First-principles data

## TiCr2AlC2 (chromium titanium aluminium carbide) (space group #194), at 20 GPa
PBEsol+DMFT results
γ: 12.372 mJ/(mol K²)

## Cr2W3V (space group #123)
r2SCAN meta-GGA results
distance to the convex hull: 119 meV per atom
energy of cohesion: 5.87 eV atom⁻¹
N(EF): 0.53 per eV per atom
band-structure Sommerfeld coefficient γ_band: 7.50 mJ/(mol K²)
density: 14.05 g cm⁻³
SOC-corrected formation energy: 0.066 eV atom⁻¹

## CoIr3Si2 (1 1 0) surface (space group #26), 6.9 Å slab
PBEsol+DMFT results
γ: 23.796 mJ/(mol K²)

## SrCaSn2 (space group Pmc21)
r2SCAN meta-GGA results
distance to the convex hull: 31 meV per atom
energy of cohesion: 3.34 eV atom⁻¹
N(EF): 0.38 per eV per atom
band-structure Sommerfeld coefficient γ_band: 3.56 mJ/(mol K²)
density: 4.63 g cm⁻³
SOC-corrected formation energy: -0.743 eV atom⁻¹

## Pt2NiGa (space group P4/mmm)
r2SCAN meta-GGA results
distance to the convex hull: 0.0 meV per atom
energy of cohesion: 5.18 eV atom⁻¹
N(EF): 0.43 per eV per atom
band-structure Sommerfeld coefficient γ_band: 4.00 mJ/(mol K²)
density: 15.66 g cm⁻³
SOC-corrected formation energy: -0.447 eV atom⁻¹

## NbGe2 (niobium digermanide) (space group #139)
DFT (PBEsol) results
S at 298.15 K: 93.30 J/(mol K)

## Cr2CAs (space group #166)
r2SCAN meta-GGA results
distance to the convex hull: 112 meV per atom
energy of cohesion: 4.46 eV atom⁻¹
N(EF): 0.29 per eV per atom
band-structure Sommerfeld coefficient γ_band: 2.76 mJ/(mol K²)
density: 6.57 g cm⁻³

## BaSrSi4 (space group Pnma)
r2SCAN meta-GGA results
Cv(50 K): 52.8 J/(mol K)
Cv(100 K): 90.6 J/(mol K)
Cv(200 K): 123.0 J/(mol K)
Cv(298 K): 135.6 J/(mol K)
Cv(600 K): 145.8 J/(mol K)
Cv(1000 K): 148.2 J/(mol K)

## Tc2MnKO8 (space group #164)
r2SCAN meta-GGA results
distance to the convex hull: 115 meV per atom
energy of cohesion: 5.01 eV atom⁻¹
N(EF): 0.42 per eV per atom
band-structure Sommerfeld coefficient γ_band: 11.8 mJ/(mol K²)
density: 3.44 g cm⁻³

## β-Cr2N (space group P-31m), +3% uniaxial strain along [1-100]
PBEsol+DMFT results
γ: 12.072 mJ/(mol K²)

## InAuMg2Ba (space group #107)
r2SCAN meta-GGA results
distance to the convex hull: 65 meV per atom
energy of cohesion: 2.75 eV atom⁻¹
N(EF): 0.72 per eV per atom
band-structure Sommerfeld coefficient γ_band: 8.50 mJ/(mol K²)
density: 5.99 g cm⁻³
SOC-corrected formation energy: -0.505 eV atom⁻¹

## InRhBa (space group #14)
r2SCAN meta-GGA results
distance to the convex hull: 0.0 meV per atom
energy of cohesion: 3.80 eV atom⁻¹
N(EF): 0.50 per eV per atom
band-structure Sommerfeld coefficient γ_band: 3.54 mJ/(mol K²)
density: 6.67 g cm⁻³